Computed values

Task: estimate the PBE result for Cs2SrPt2 (space group Ibam).
Answer: D_calc 5.79 g cm⁻³, formation energy ΔEcp relative to the most competing phases 326 meV per atom and crystal binding energy relative to isolated atoms 3.01 eV per atom

Task: estimate the r2SCAN result for NaPbF3 (space group R3c).
Answer: D_calc 6.04 g cm⁻³, formation energy ΔEcp relative to the most competing phases 19 meV per atom and crystal binding energy relative to isolated atoms 4.00 eV per atom

Q: What does vdW-DF-cx give for thallium tantalum selenide (space group I-43m)?
A: The D_calc is 7.69 g cm⁻³ and the formation energy ΔEcp relative to the most competing phases is -20 meV per atom.

Q: What does PBE give for TlSrI3 (space group R3c)?
A: The D_calc is 4.53 g cm⁻³, the formation energy ΔEcp relative to the most competing phases is 16 meV per atom and the crystal binding energy relative to isolated atoms is 2.81 eV per atom.

Q: What does r²SCAN+U+rVV10 give for O1-cobalt dioxide?
A: The D_calc is 5.11 g cm⁻³ and the formation energy ΔEcp relative to the most competing phases is 200 meV per atom.

Task: estimate the r²SCAN+D4 result for SOCl2·H2O (space group P2_1).
Answer: D_calc 1.86 g cm⁻³ and formation energy ΔEcp relative to the most competing phases 54 meV per atom

Q: What does r2SCAN give for Y3Tl5 (space group Cmcm)?
A: The D_calc is 10.03 g cm⁻³, the formation energy ΔEcp relative to the most competing phases is -20 meV per atom, the crystal binding energy relative to isolated atoms is 3.26 eV per atom and the DOS at EF is 0.49 per eV per atom.

Q: What does r²SCAN+D4 give for CN2S2Cl2 (space group Cmcm)?
A: The D_calc is 2.11 g cm⁻³ and the formation energy ΔEcp relative to the most competing phases is 233 meV per atom.